Computed values

Pb4GdSb3O13 (space group R3m) by DFT (r2SCAN) -> magnetic moment 7.00 μB/formula unit
Ag-Cd-Sn compound Ag4CdSn (space group Amm2) by DFT (r2SCAN) -> magnetic moment 0.00 μB per formula unit
lanthanum iridium bismuth oxide (LaIrBiO6) (space group P-31c) by DFT (r2SCAN) (remark: another spin order may be lower) -> total spin moment per formula unit 1.00 μB
copper palladium iodide (Cu2PdI4) (space group I4/m) by r2SCAN+rVV10 -> total magnetic moment 0.00 μB/formula unit
potassium sodium telluride (KNaTe) (space group Pnma) by HSE06+D3 -> total spin moment 0.00 μB per formula unit
GeTe (space group Pnma) by DFT (r2SCAN) -> magnetic moment 0.00 μB per formula unit
Mn-Fe-Al compound MnFeAl (space group P4/nmm) by N12 (remark: other calculations of this phase find no net moment) -> total magnetic moment 1.83 μB per formula unit
magnesium cadmium selenide (MgCdSe2) (space group Pmn21) by r2SCAN+rVV10 -> magnetic moment 0.00 μB/formula unit
WPt2 (space group Immm) by DFT-PBEsol -> net magnetic moment 0.00 μB/formula unit
cadmium iodide (CdI) (space group Pnnm) by r2SCAN+rVV10 -> magnetic moment 0.00 μB/formula unit
Na2CoInF7 (space group Ima2) by DFT (r2SCAN) (remark: another spin order may be lower) -> magnetic moment per formula unit 3.00 μB
zirconium tungsten sulfide (ZrW7S16) (space group R3m) by HSE06+D3 -> net moment per formula unit 0.12 μB
RbLa2CuTe4 (space group Cmcm) by DFT (r2SCAN) -> magnetic moment 0.00 μB/formula unit
LaMn6Ge6 (space group Cmmm) by DFT (r2SCAN) -> net magnetic moment 0.00 μB/formula unit
zirconium manganese silicide (ZrMn4Si2) (space group P42/mnm) by DFT (r2SCAN) -> total spin moment 0.00 μB per formula unit
InGeSe3 (space group P-31m) by r2SCAN+rVV10 -> magnetic moment 0.00 μB per formula unit